Task: estimate the r2SCAN result for cubic Cu₃NiAl₈ in Pm-3m.
Answer: unit cell volume (Z = 1) 186.3 Å³

Task: estimate the r2SCAN result for rhombohedral CsScSe₂ in R-3m.
Answer: volume of the conventional unit cell (hexagonal axes, 12 atoms) 352.7 Å³

Task: estimate the r2SCAN+rVV10 result for monoclinic CuSnO₃ in Cc.
Answer: unit-cell volume (20 atoms) 221.2 Å³

Q: What does PBE give for In3W in Fm-3m?
A: The volume of the conventional unit cell is 347.3 Å³, the number of formula units Z is 4 and the volume per atom is 21.71 Å³.

Q: What does r2SCAN give for wurtzite InP?
A: The volume of the conventional unit cell (Z = 2) is 103.0 Å³ and the volume per atom is 25.76 Å³.

Q: What does PET-OMat-S (machine-learned potential) give for orthorhombic VTiSi₄ in Amm2?
A: The unit cell volume (Z = 2) is 164.8 Å³.

Task: estimate the r2SCAN result for cubic CsCaCoH₆ in F-43m.
Answer: unit cell volume 479.9 Å³ and number of formula units Z 4

Q: What does LDA give for orthorhombic Ti₂N₂ClBr in Pmm2?
A: The volume of the unit cell is 98.90 Å³ and the number of formula units Z is 1.

Task: estimate the rev-vdW-DF2 result for Al2TeSe in P3m1.
Answer: unit cell volume 224.8 Å³ and number of formula units Z 2

Task: estimate the MACE-MPA-0 (machine-learned potential) result for orthorhombic Ga₃NP₂ in Pmm2.
Answer: unit cell volume 210.8 Å³ and number of formula units Z 2

Q: What does TM give for cubic TiPH in F-43m?
A: The cell volume V (Z = 4) is 167.7 Å³.

Q: What does r2SCAN+U give for CuCoO2 in C2/m?
A: The conventional cell volume (8 atoms) is 79.28 Å³ and the volume per atom is 9.910 Å³.

Task: estimate the PBE+D3(BJ) result for trigonal In₃GaSe₂S₂ in P3m1.
Answer: volume of the unit cell 213.2 Å³, number of formula units Z 1 and volume per atom 26.65 Å³

Task: estimate the r2SCAN result for monoclinic Cu₃AsS₄ in Pc.
Answer: unit cell volume 289.7 Å³ and number of formula units Z 2

Q: What does PBE give for hexagonal DyNi₆Sn₆ in P6/mmm?
A: The cell volume V is 221.3 Å³ and the number of formula units Z is 1.

Q: What does MACE-MPA-0 (machine-learned potential) give for TlAsTe2 in R3m?
A: The unit cell volume (hexagonal axes) is 380.1 Å³ and the number of atoms in the cell is 12.

Q: What does r2SCAN give for monoclinic In₄GaSn in C2/m?
A: The conventional cell volume (Z = 4) is 636.0 Å³ and the volume per atom is 26.50 Å³.

Q: What does rVV10 give for trigonal Hf₂SnS₃Te₃ in P3m1?
A: The volume of the unit cell (Z = 1) is 246.0 Å³ and the volume per atom is 27.33 Å³.

Task: estimate the PBE result for cubic BaF2 in Fm-3m.
Answer: volume of the unit cell 243.8 Å³ and number of formula units Z 4

Task: estimate the r2SCAN+rVV10 result for tetragonal Cs₂Hg₂SnCl₄ in I4/mmm.
Answer: cell volume (Z = 2) 567.4 Å³ and volume per atom 31.52 Å³

Task: estimate the r2SCAN result for RuCo2Si6 in P-3m1.
Answer: unit-cell volume (9 atoms) 119.3 Å³

Q: What does r2SCAN give for monoclinic Tl₂TeO₄ in C2/c?
A: The cell volume V (Z = 4) is 493.6 Å³ and the volume per atom is 17.63 Å³.

Q: What does HSE06 give for HfTaAu in P4/nmm?
A: The unit cell volume is 113.8 Å³ and the number of atoms in the cell is 6.

Q: What does HSE06 give for monoclinic CoFe₃O₆ in Cm?
A: The cell volume (Z = 2) is 210.0 Å³.